Simulation summary

compound  symmetry  case  theory  remark  result
trigonal LaNiI  P-3m1  -  r2SCAN+rVV10  -  electron affinity of the monolayer 4.47 eV; geometric thickness of one layer (without vdW radii) 8.23 angstrom; single-layer strain on separation from the parent crystal 0.0 %; basal spacing of the crystal 11.64 angstrom; shortest interlayer contact 4.18 angstrom
Mn0.75Nb0.25NiP  Pnma  randomly mixed alloy  DFT-r2SCAN  -  ΔE_f -0.70 eV atom⁻¹
triclinic C24H24I6N12O2  P-1  -  r2SCAN+rVV10  -  energy above the convex hull 254 meV per atom; cohesive energy E_c 4.68 eV atom⁻¹; density ρ 2.42 g/cc; formation energy with SOC -0.075 eV atom⁻¹
trigonal FeAlTeO6  P-31c  -  r2SCAN+U  -  principal EFG component V_zz at the Te site 3.20 ×10²¹ V/m²; tellurium electric field gradient (EFG) asymmetry parameter 0.00; principal EFG component V_zz at the O site 10.7 ×10²¹ V/m²; oxygen electric field gradient (EFG) asymmetry parameter 0.91; magnitude of the O quadrupole coupling constant 6.63 MHz; highest zero-field quadrupole resonance frequency of the O nuclei 1.78 MHz
LaCrSnO6  P-31c  -  r2SCAN+U  -  average La Bader charge 2.30 e; average Cr Bader charge 2.23 e; average Sn Bader charge 2.57 e; average O Bader charge -1.18 e
film of Bi2S3 (100) on AlAs (110)  -  -  r2SCAN+rVV10 with HSE06 band edges  -  valence band offset (Bi2S3 relative to AlAs) -1.17 eV
SrSnO3  Cmcm  F on O's site, site 4c at 0 0.93 0.25, in the growth that favours it most  r2SCAN with HSE06 band edges  further charges may be stable  defect formation energy at mid-gap -0.19 eV
tetragonal Y5ScAl4  P4/mmm  (110) surface, 5.0 Å thick film  DFT-r2SCAN  -  E_vac − E_F 3.00 eV
tetragonal In2GaTe2S  P4mm  -  r2SCAN+D3(BJ)  -  electronic DOS in a window of about ±0.2 eV centered on the Fermi energy 0.351 states/eV per atom
Mg14CuAl  P-6m2  -  DFT-r2SCAN  -  plasma energy ħω_p 5.29 eV; square root of the mean-square Fermi velocity 8.12 ×10⁵ m/s; electrical resistivity times electron MFP 15.3 ×10⁻¹⁶ Ω m²; smallest principal plasma frequency 5.21 eV; largest intraband plasma frequency 5.46 eV; ρλ product along the best axis 14.9 ×10⁻¹⁶ Ω m²
cubic MgCo2Ge  Fm-3m  -  DFT-r2SCAN  The state that began with all its spins parallel has moments of quite other sizes, and lies 49 meV per spin above this order in r2SCAN, which is far less than in the model. So its spins don't follow the model, and none of these values can be relied on  mean atomic spin moment of cobalt including its induced spin density 0.65 μ_B
tetragonal Y2Pd3AuGe4  P-4m2  -  DFT-r2SCAN  -  Y 4d projected DOS at the Fermi level (states/eV per Y atom) 0.52; Pd 4d projected DOS at the Fermi level (states/eV per Pd atom) 0.22; Au 5d projected DOS at the Fermi level (states/eV per Au atom) 0.13; Ge 4s projected DOS at the Fermi level (states/eV per Ge atom) 0.060; Ge 4p projected DOS at the Fermi level (states/eV per Ge atom) 0.34
fergusonite HoTaO4  C2/c  Ho-site Mg, under the most favorable growth conditions for the defect  r2SCAN with HSE06 band edges  -  defect formation energy at the valence band maximum (q = -1) 3.31 eV
a-Sb0.49Se0.2Te0.17Ge0.14  -  -  r2SCAN with HSE06's shift  a learned potential made the glass; this method failed a lab check: Tauc gap, between like materials  computed Tauc bandgap E_g 0.260 eV
orthorhombic Mg2Cd2ZnSe5  Imm2  -  DFT-r2SCAN  -  electron effective mass 0.16 m_e
monoclinic Mg6SeS5  C2/m  -  DFT-HSE06  -  magnetic moment per atom 0.00 μ_B/atom